r²SCAN predicts that MnFe (P4/nmm) has a Fermi-level density of states of 0.58 per eV per atom.

HSE06 predicts that CsTlInCl3 (C2/m) has a theoretical bandgap of 2.1 eV.